Holes in rhombohedral AgInS<sub>2</sub> (#166) was studied in r²SCAN+SOC (remark: The undoped crystal's own electrons and holes change the coefficient by 10 μV/K or more up to 10¹⁹ per cm³ at 600 K and up to 10²⁰ at 900 K, and the second set's often at heavier doping and lower temperature too. Those values, of which some even have their sign reversed, hang on the gap, and on giving electrons and holes the same relaxation time. r2SCAN usually makes a gap too narrow. HSE06 gives these bands a gap of 0.90 eV), where its maximum PF/τ at 300 K equals 62 ×10¹⁰ W/(m K² s), its maximum PF/τ at 600 K equals 130 ×10¹⁰ W/(m K² s) and its maximum PF/τ at 900 K equals 200 ×10¹⁰ W/(m K² s).
tetragonal HfVSn<sub>4</sub> (#140) was studied in r²SCAN+SOC, where its orbital contribution to the V magnetic moment with spins oriented along the c axis equals -0.021 Bohr magnetons, its orbital moment of V for a-axis magnetisation equals -0.042 Bohr magnetons and its orbital moment of Sn for a-axis magnetisation equals -0.002 Bohr magnetons.
A random alloy of ZnIn<sub>0.5</sub>Al<sub>1.5</sub>Te<sub>4</sub> (#82) was studied in HSE06, where its calculated SOC-corrected band gap equals 1.90 eV, its calculated direct gap E<sub>g</sub>^dir equals 2.49 eV and its calculated bandgap bowing coefficient b equals 0.88 eV.
Fe<sub>0.66</sub>Zr<sub>0.18</sub>B<sub>0.16</sub> amorphous alloy was studied in r2SCAN (remark: a learned potential made the glass), where its ρ equals 7.16 g/cm^3.
monoclinic KLiScCl<sub>5</sub> (#15) was studied in r²SCAN+rVV10 shifted to the HSE06 gap, where its E<sub>onset</sub> (direct absorption, α = 1/μm) equals 5.40 eV, its calculated E<sub>onset</sub> − E<sub>g</sub> equals 0.17 eV, its E<sub>onset</sub> (direct absorption, α = 10/μm) equals 5.60 eV, its direct absorption coefficient at 589 nm equals 0.00 per μm and its ideal solar conversion efficiency of a 0.5 micron thick PV cell without phonon-assisted absorption equals 0.0 %.
tetragonal Pt<sub>6</sub>AgSn (#123) was studied in r2SCAN, where its average QTAIM atomic volume of Pt equals 16.8 Å^3, its average QTAIM atomic volume of Ag equals 13.6 Å^3 and its average QTAIM atomic volume of Sn equals 13.1 Å^3.
hexagonal HfBeSi (#194) was studied in r2SCAN, where its number of 5d electrons per hafnium atom in filled states equals 3.2, its DOS-weighted average of E − E<sub>F</sub> over occupied Hf 5d states equals -2.92 eV, its number of 3p electrons per silicon atom in filled states equals 2.8 and its DOS-weighted average of E − E<sub>F</sub> over occupied Si 3p states equals -4.07 eV.
Within r2SCAN, tetragonal Zr<sub>3</sub>Te (#82) (evaluated at temperature T = 300 K) is found to have a phonon frequency below which 50% of the heat is carried of 41 1/cm and a phonon frequency below which 90% of the heat is carried of 113 1/cm.
tetragonal Ti<sub>3</sub>Mn<sub>2</sub> (#123) was studied in r2SCAN, where its maximum ρλ over the transport axes equals 31.4 ×10⁻¹⁶ Ω m² and its spin polarization of the current equals -36 %.
Li5NI2 (Immm) was studied in r2SCAN, where its E(VB) − E(VB−1) equals 0.05 eV.
orthorhombic Ba<sub>7</sub>SbS<sub>5</sub> (#63) was studied in r²SCAN+rVV10, where its Ba-5d N(E<sub>F</sub>) per eV per Ba atom equals 0.28, its Sb-5s N(E<sub>F</sub>) per eV per Sb atom equals 0.005, its Sb-5p N(E<sub>F</sub>) per eV per Sb atom equals 0.048 and its S-3p N(E<sub>F</sub>) per eV per S atom equals 0.012.
Within r2SCAN, the (111) facet of orthorhombic Ti<sub>4</sub>Mn<sub>3</sub>Pt (#47) is found to have a surface formation energy of 2.04 J m-2.
Within r2SCAN, monoclinic NaPbF<sub>5</sub> (#15) is found to have a calculated bandgap energy of 3.61 eV.
Y2MnO4(AsO4) (I-4m2) was studied in r²SCAN+U, where its mean local plus induced spin moment per Mn atom equals 2 Bohr magnetons.
Within r2SCAN, cubic ordered Sr<sub>0.5</sub>Ca<sub>0.5</sub>B<sub>6</sub> (#225) is found to have an interband transition threshold of 2.38 eV, a solar absorptance of an opaque sample of 72 %, a visible light transmittance of a 10 nm film of 69 % and an interband ε<sub>2</sub> averaged over 800–2500 nm of 0.01.
rhombohedral GaCr(BO<sub>3</sub>)<sub>2</sub> (#148) was studied in r²SCAN+U, where its elastic stiffness C11 equals 463 GPa, its elastic stiffness C12 equals 152 GPa, its elastic stiffness C13 equals 120 GPa, its elastic stiffness C33 equals 285 GPa, its elastic stiffness C44 equals 107 GPa and its elastic stiffness C14 equals 29.1 GPa.